Computed values

Calculations on LiMnF3 in P1 with DFT (r2SCAN) (remark: the magnetic order is undecided) yield a magnetic moment of 0.00 μ_B/atom.
Calculations on CsC3N3Se3 in C2/c, No. 15 with r2SCAN+rVV10 yield a magnetic moment of 0.00 μ_B/atom.
With DFT (r2SCAN), we obtain for Th4Ir5Pd3 in Pmmm, No. 47 a magnetic moment of 0.00 μ_B/atom.
With DFT (r2SCAN), we obtain for K4Na5Lu9O18 in P-3m1, No. 164 a magnetic moment of 0.00 μ_B/atom.
Calculations on K2MgRuH6 in P-3m1, No. 164 with rev-vdW-DF2 yield a magnetic moment of 0.00 μ_B/atom.
Calculations on B2 RhAl with DFT (r2SCAN) yield a magnetic moment of 0.00 μ_B/atom.
Calculations on Cs2Nb3TcO12 in Pmn2_1, No. 31 with DFT (r2SCAN) yield a magnetic moment of 0.00 μ_B/atom.
Calculations on Nb2V3Ga in Amm2 with DFT (r2SCAN) yield a magnetic moment of 0.00 μ_B/atom.
With DFT (r2SCAN), we obtain for LiTlO2 in Pmc2_1, No. 26 a magnetic moment of 0.00 μ_B/atom.
With r2SCAN+rVV10, we obtain for AcCu2Si2 in I4/mmm a magnetic moment of 0.00 μ_B/atom.
With r2SCAN+rVV10, we obtain for KPt2Sn2 in P4/nmm a magnetic moment of 0.00 μ_B/atom.
Calculations on LiPO3 in P6_4, No. 172 with r2SCAN+rVV10 yield a magnetic moment of 0.00 μ_B/atom.
Calculations on Li4ICl3 in I-42m, No. 121 with r2SCANh yield a magnetic moment of 0.00 μ_B/atom.
Calculations on Cs2ThF6 in I4/mmm, No. 139 with hybrid DFT (HSE06) yield a magnetic moment of 0.00 μ_B/atom.
Calculations on SrTl2 in P6_3/mmc, No. 194 with DFT (r2SCAN) yield a magnetic moment of 0.00 μ_B/atom.
With vdW-DF3-opt2, we obtain for InOI in Pca2_1, No. 29 a magnetic moment of 0.00 μ_B/atom.
With DFT (r2SCAN), we obtain for MnCoV4O12 in C2, No. 5 a magnetic moment of 0.11 μ_B/atom.
Calculations on Pb3Sn(CO3)4 in R3m, No. 160 with DFT (r2SCAN) yield a magnetic moment of 0.00 μ_B/atom.
With r2SCAN+rVV10, we obtain for HgTeO2F4 in P-1, No. 2 a magnetic moment of 0.00 μ_B/atom.
Calculations on Tl2PbF4 in P4/nmm with r2SCAN+rVV10 yield a magnetic moment of 0.00 μ_B/atom.
With r2SCAN+rVV10, we obtain for anti-Th3P4-type Gd4Bi3 a magnetic moment of 4.26 μ_B/atom.
With DFT (r2SCAN), we obtain for NiZrVN2 in I4mm, No. 107 a magnetic moment of 0.00 μ_B/atom.
Calculations on LiAl(CN2)2 in C2/m, No. 12 with r2SCAN+rVV10 yield a magnetic moment of 0.00 μ_B/atom.
With DFT (r2SCAN), we obtain for MgNbN2 in I4_1/amd, No. 141 a magnetic moment of 0.00 μ_B/atom.